Formula; Method; Remark; Optical relative permittivity ε_opt; Static dielectric constant ε_0
melt-quenched amorphous SiYON (27.9 at.% Si, 12.5 at.% Y, 29.8 at.% O and 29.8 at.% N); r2SCAN+rVV10; a learned potential made the glass; 3.73; 11.4
amorphous Sn80Si12W8 oxide; r2SCAN+rVV10; a learned potential made the glass; 4.00; 13.0
melt-quenched amorphous titanium hafnium tantalum oxide (Ti0.57Hf0.26Ta0.17O2.085); r2SCAN+rVV10; a learned potential made the glass; 5.09; 26.5
melt-quenched amorphous zinc indium gallium silicon oxide (Zn0.69In0.2Ga0.06Si0.05O1.18); r2SCAN+rVV10; a learned potential made the glass; 4.10; 12.7